La2Zn7Sn in P-4m2 by r²SCAN → states at the Fermi level 0.41 per eV per atom
SrZrTeO6 in P312 by r²SCAN → formation energy -2.53 eV/atom
Na2RuO2Cl4 in I4/mmm by DD-RSH-CAM → computed band gap 4.59 eV
monoclinic SiAs in C2/m, temp. 600 K by r2SCAN+rVV10 → median speed (heat carriers along the best direction) 2.3 km/s, median lifetime (heat carriers along the best direction) 19 ps
Rb5SbO4Cl2 in Amm2 by r2SCAN+rVV10 → computed band gap 3.53 eV
Pt2CdGa in P4/mmm by r²SCAN (remark: doubtful: two programs disagree under PBEsol) → density 14.93 g/cm³
ordered Sn0.75Ge0.25Se in Pmn21 by r2SCAN+SOC → valence spin splitting 35 meV, conduction spin splitting 160 meV
Sn3O4 in P21/c, gap: HSE06, wavelength: 193, period: 100, width: 30, height: 150 by Meep, on r2SCAN with the gap of HSE06 → wire-grid extinction ratio at 193 nm 19.9 dB, wire-grid transmittance at 193 nm 29 %
Sc5In2Sb in I4/mcm by r²SCAN → bulk modulus 70 GPa
Nb3Mo3SnGe in R3 by r²SCAN → nearest neighbours (Nb–Mo) 2.51 Å, nearest neighbours (Nb–Ge) 2.84 Å, nearest neighbours (Mo–Sn) 2.86 Å
1L-WSe2–B0.6P0.4O1.9 interface by dielectric-dependent PBE0 (remark: a learned potential made the glass; this method failed its lab check) → computed insulator gap 9.878 eV
AgGaSiS4 in I-4 by r²SCAN → highest polar longitudinal frequency 552 cm-1